* ZnYSbO in P4/nmm, #129: r2SCAN shifted to the HSE06 gap calculated E_onset − Eg 1.42 eV, photon energy hν at the 10 per micron onset of direct absorption 2.62 eV, absorption coefficient at 589 nm from direct transitions 0.55 per μm, η_max of an ideal 0.5 μm thick solar cell (direct transitions only) 5.9 %
* CuPb₂KF₈ in P1̄, #2: r2SCAN shifted to the HSE06 gap calculated E_onset − Eg 0.05 eV, photon energy hν at the 10 per micron onset of direct absorption 1.55 eV, η_max of an ideal 0.5 μm thick solar cell (direct transitions only) 28.9 %
* BaLa₂IrO₈ in P2/m, #10: r2SCAN shifted to the HSE06 gap calculated E_onset − Eg 0.04 eV, photon energy hν at the 10 per micron onset of direct absorption 2.20 eV, absorption coefficient at 589 nm from direct transitions 3.1 per μm, η_max of an ideal 0.5 μm thick solar cell (direct transitions only) 20.1 %
* AtI in Cmcm, #63: r2SCAN+rVV10 shifted to the HSE06 gap calculated E_onset − Eg 0.53 eV, photon energy hν at the 10 per micron onset of direct absorption 2.46 eV, absorption coefficient at 589 nm from direct transitions 0.031 per μm, η_max of an ideal 0.5 μm thick solar cell (direct transitions only) 12.8 %
* Np₂AcRb₃Te₆ in C2/m, #12: r2SCAN+rVV10 shifted to the HSE06 gap calculated E_onset − Eg 0.51 eV, photon energy hν at the 10 per micron onset of direct absorption 2.47 eV, absorption coefficient at 589 nm from direct transitions 0.00 per μm, η_max of an ideal 0.5 μm thick solar cell (direct transitions only) 14.2 %
* Sr₂Sb₂O₂Se₃ in C2/m, #12: r2SCAN shifted to the HSE06 gap calculated E_onset − Eg 0.12 eV, photon energy hν at the 10 per micron onset of direct absorption 2.01 eV, η_max of an ideal 0.5 μm thick solar cell (direct transitions only) 28.4 %
* RhPtSbO₆ in P3̄1c, #163: r2SCAN shifted to the HSE06 gap calculated E_onset − Eg 0.15 eV, photon energy hν at the 10 per micron onset of direct absorption 2.80 eV, absorption coefficient at 589 nm from direct transitions 0.00 per μm, η_max of an ideal 0.5 μm thick solar cell (direct transitions only) 13.6 %
* WSb₃P₆O₂₄ in R3, #146: r2SCAN+U shifted to the HSE06 gap calculated E_onset − Eg 0.49 eV, photon energy hν at the 10 per micron onset of direct absorption 1.71 eV, absorption coefficient at 589 nm from direct transitions 0.14 per μm, η_max of an ideal 0.5 μm thick solar cell (direct transitions only) 10.6 %
* RhPtF₆ in C2, #5: r2SCAN shifted to the HSE06 gap calculated E_onset − Eg 0.22 eV, photon energy hν at the 10 per micron onset of direct absorption 2.58 eV, absorption coefficient at 589 nm from direct transitions 0.00 per μm, η_max of an ideal 0.5 μm thick solar cell (direct transitions only) 12.7 %
* Mg2HgZn2Se5 in I-4m2: r2SCAN+rVV10 shifted to the HSE06 gap calculated E_onset − Eg 0.04 eV, photon energy hν at the 10 per micron onset of direct absorption 2.88 eV, absorption coefficient at 589 nm from direct transitions 2.4 per μm, η_max of an ideal 0.5 μm thick solar cell (direct transitions only) 22.7 %
* AuMnAg₂Cl₈ in P1̄, #2: r2SCAN+U shifted to the HSE06 gap calculated E_onset − Eg 0.11 eV, photon energy hν at the 10 per micron onset of direct absorption 1.64 eV, absorption coefficient at 589 nm from direct transitions 29 per μm, η_max of an ideal 0.5 μm thick solar cell (direct transitions only) 29.1 %
* C₁₅H₁₇ClN₂O in P1̄, #2: r2SCAN+rVV10 shifted to the HSE06 gap calculated E_onset − Eg 0.02 eV, photon energy hν at the 10 per micron onset of direct absorption 3.09 eV, absorption coefficient at 589 nm from direct transitions 0.00 per μm, η_max of an ideal 0.5 μm thick solar cell (direct transitions only) 10.2 %
* RbGeVI₆ in P312, #149: r2SCAN+U+rVV10 shifted to the HSE06 gap calculated E_onset − Eg 0.03 eV, photon energy hν at the 10 per micron onset of direct absorption 1.43 eV, absorption coefficient at 589 nm from direct transitions 5.4 per μm, η_max of an ideal 0.5 μm thick solar cell (direct transitions only) 28.3 %
* VHfNaSe₄ in Cm, #8: r2SCAN+rVV10 shifted to the HSE06 gap calculated E_onset − Eg 0.00 eV, photon energy hν at the 10 per micron onset of direct absorption 1.10 eV, absorption coefficient at 589 nm from direct transitions 4.7 per μm, η_max of an ideal 0.5 μm thick solar cell (direct transitions only) 31.8 %
* NpTh₂K₃N₆ in C2/m, #12: r2SCAN shifted to the HSE06 gap + spin-orbit coupling calculated E_onset − Eg 0.05 eV, photon energy hν at the 10 per micron onset of direct absorption 2.91 eV, absorption coefficient at 589 nm from direct transitions 3.0 per μm, η_max of an ideal 0.5 μm thick solar cell (direct transitions only) 21.0 %
* CsRbNbF6 in P-31c: r2SCAN shifted to the HSE06 gap calculated E_onset − Eg 2.90 eV, photon energy hν at the 10 per micron onset of direct absorption 8.15 eV, absorption coefficient at 589 nm from direct transitions 0.00 per μm, η_max of an ideal 0.5 μm thick solar cell (direct transitions only) 0.4 %
* ULiRbSe₃ in Cmcm, #63: r2SCAN+rVV10 shifted to the HSE06 gap calculated E_onset − Eg 0.12 eV, photon energy hν at the 10 per micron onset of direct absorption 2.74 eV, absorption coefficient at 589 nm from direct transitions 0.00 per μm, η_max of an ideal 0.5 μm thick solar cell (direct transitions only) 9.2 %
* Ga₂MnPoO₈ in Cmmm, #65: r2SCAN shifted to the HSE06 gap calculated E_onset − Eg 0.43 eV, photon energy hν at the 10 per micron onset of direct absorption 2.67 eV, absorption coefficient at 589 nm from direct transitions 6.5 per μm, η_max of an ideal 0.5 μm thick solar cell (direct transitions only) 21.3 %
* AgCs₂P in Cmcm, #63: r2SCAN+rVV10 shifted to the HSE06 gap calculated E_onset − Eg 0.25 eV, photon energy hν at the 10 per micron onset of direct absorption 2.33 eV, absorption coefficient at 589 nm from direct transitions 3.2 per μm, η_max of an ideal 0.5 μm thick solar cell (direct transitions only) 24.3 %
* Ba6Ni5O15 in R32: r2SCAN+U shifted to the HSE06 gap calculated E_onset − Eg 0.11 eV, photon energy hν at the 10 per micron onset of direct absorption 3.36 eV, absorption coefficient at 589 nm from direct transitions 0.00 per μm, η_max of an ideal 0.5 μm thick solar cell (direct transitions only) 10.1 %
* C₈H₅CuN₂O₂ in P2₁/c, #14: r2SCAN+rVV10 shifted to the HSE06 gap calculated E_onset − Eg 0.12 eV, photon energy hν at the 10 per micron onset of direct absorption 3.28 eV, absorption coefficient at 589 nm from direct transitions 1.8 per μm, η_max of an ideal 0.5 μm thick solar cell (direct transitions only) 19.2 %
* LiBiSeS in R3m: r2SCAN shifted to the HSE06 gap calculated E_onset − Eg 0.44 eV, photon energy hν at the 10 per micron onset of direct absorption 2.72 eV, absorption coefficient at 589 nm from direct transitions 0.67 per μm, η_max of an ideal 0.5 μm thick solar cell (direct transitions only) 17.3 %
* C32H26Mn2N4O10 in P-1: r2SCAN+rVV10 shifted to the HSE06 gap calculated E_onset − Eg 0.37 eV, photon energy hν at the 10 per micron onset of direct absorption 4.72 eV, absorption coefficient at 589 nm from direct transitions 0.00 per μm, η_max of an ideal 0.5 μm thick solar cell (direct transitions only) 3.1 %
* LaBi3O4I4 in Amm2: r2SCAN+rVV10 shifted to the HSE06 gap calculated E_onset − Eg 0.33 eV, photon energy hν at the 10 per micron onset of direct absorption 3.78 eV, absorption coefficient at 589 nm from direct transitions 0.00 per μm, η_max of an ideal 0.5 μm thick solar cell (direct transitions only) 6.2 %